| Compound | Symmetry | Functional | Result |
|---|---|---|---|
| AgAlMgTe₃ | Cm, no. 8 | DFT (PBEsol) | cell volume 373.1 Å³; number of formula units Z 2 |
| MgB4 | C2/m | r²SCAN+rVV10 | cell volume 177.4 Å³; number of atoms in the cell 20 |
| GePb₂Se₃ | P3m1, no. 156 | MACE-MPA-0 (machine-learned potential) | cell volume 330.0 Å³; number of formula units Z 2; volume per atom 27.50 Å³ |
| AsNi₂Sn | Pmmn, no. 59 | r²SCAN+rVV10 | cell volume (8 atoms) 121.9 Å³; volume per atom 15.23 Å³ |
| Al₃As₄In | P4̄3m, no. 215 | r²SCAN+D3(BJ) | cell volume 190.4 Å³; number of atoms in the cell 8; volume per atom 23.80 Å³ |
| GaAlB2N4 | P3m1 | DFT (PBE) | cell volume 68.54 Å³; number of atoms in the cell 8; volume per atom 8.567 Å³ |
| Cu₄Ge₂HgS₂Se₆Zn | Cm, no. 8 | DFT (PBEsol) | cell volume 681.0 Å³; number of formula units Z 2 |
| Be₂Se₃Te₂Zn₃ | R3m, no. 160 | DFT (PBEsol) | cell volume (hexagonal axes, Z = 3) 669.0 Å³; volume per atom 22.30 Å³ |
| In₂O₁₁Si₄ | P1̄, no. 2 | MACE-MPA-0+D3(BJ) (machine-learned potential) | cell volume 254.0 Å³; number of atoms in the cell 17; volume per atom 14.94 Å³ |
| Na2Li2TiS2O2 | C2/m | DFT (PBEsol) | cell volume (Z = 2) 245.0 Å³ |
| InRbSn₂Te₆ | P1, no. 1 | r2SCAN meta-GGA | cell volume 407.5 Å³; number of formula units Z 1 |
| Mo₂O₇Zn | P2₁, no. 4 | r2SCAN meta-GGA | cell volume 362.2 Å³; number of formula units Z 2 |
| Zn4SeTe3 | Pmm2 | N12 | cell volume (8 atoms) 213.7 Å³ |
| Ba₂CuO₃ | Immm, no. 71 | rev-vdW-DF2 | cell volume (12 atoms) 203.8 Å³; volume per atom 16.98 Å³ |
| inverse spinel nickel manganite | P4₁22, no. 91 | r²SCAN+U | cell volume (28 atoms) 296.5 Å³; volume per atom 10.59 Å³ |
| Bi₄GeHg₂ | Pm, no. 6 | r²SCAN+rVV10 | cell volume (Z = 10) 2210 Å³; volume per atom 31.57 Å³ |